Calculated properties

When tetragonal RbCsMgBrCl3 (I4mm, No. 107) (under biaxial strain of +1% in the (001) plane) is calculated with DFT (PBEsol), the lowest optical phonon at the zone centre (negative if imaginary) is 46.32 cm⁻¹. When P at the Hf position in amorphous Hf0.3333O0.6667 is calculated with HSE06 hybrid DFT (remark: this method failed its lab check; a learned potential made the glass), the standard deviation over sites of the transition level above valence band (+1/0) is 0.28 eV, the standard deviation over sites of the transition level above valence band (0/-1) is 0.31 eV and the standard deviation over sites of the transition level above valence band (+1/-1) is 0.17 eV. We ran r2SCAN meta-GGA on tetragonal SrPd2Zn4 (P42/mnm, No. 136) and found that its theoretical band gap is 0.00 eV. When monoclinic Bi2MnF8 (C2/m, No. 12) is calculated with r²SCAN+U, the energy above hull is 44 meV/atom, the density is 7.70 g/cm³ and the formation energy with spin-orbit coupling is -2.559 eV/atom. We ran r2SCAN meta-GGA on the 99Ru nuclear gamma resonance (NGR) spectrum of tetragonal Rh2RuO6 (P42/mnm, No. 136) and found that its isomer shift against Ru metal (Ru) is -0.06 mm/s, its quadrupole coupling (Ru) is 1.21 mm/s, its field gradient Vzz (Ru) is 15.6 ×10²¹ V/m² and its field gradient's asymmetry (Ru) is 0.97. We ran N12 on RbPbBi (P63mc) and found that its theoretical band gap is 0.18 eV. We ran r2SCAN meta-GGA on trigonal ScInAlN3 (P3m1, No. 156) and found that its lattice constant a is 3.129 Å, its lattice constant c is 7.645 Å, its density is 5.860 g/cm³, its mean distance to the nearest neighbour is 2.178 Å, its shortest distance from Al to its first shell of neighbours is 2.112 Å and its longest distance from Al to its first shell of neighbours is 2.131 Å. We ran TPSS on Al3B4N6As (R3m) (+0.8% biaxial strain in the (0001) plane) and found that its density of states within about 0.4 eV of the Fermi level is 0.058 states/eV per atom, its energy relative to the unstrained cell is 1.663 meV/atom and its mean in-plane stress, positive in tension is 3.519 GPa. We ran r²SCAN shifted to the HSE06 gap on tetragonal Li2LaInO4 (I-42m, No. 121) and found that its refractive index at long wavelengths is 1.93, its electronic permittivity is 3.74, its refractive index at 589 nm is 1.97, its birefringence at long wavelengths is 0.024, its birefringence at 589 nm is 0.028 and its Abbe number is 33. We ran r2SCAN meta-GGA on monoclinic Y2W4Zn3C3 (C2/c, No. 15) and found that its states at the Fermi level is 0.46 per eV per atom. When the Ca0.5Pb0.5Zr0.25Hf0.75O3/SrZrO3 heterojunction, strained to SrZrO3 (001) is calculated with a dielectric-dependent hybrid with spin–orbit coupling (remark: this method failed a lab check: barrier for electrons), the electron barrier from the first layer into the second is 0.127 eV. When hexagonal cadmium(II) telluride (P6422, No. 181) is calculated with strained cells' levels (r²SCAN, without spin-orbit coupling), the holes' deformation potential is 2.1 eV.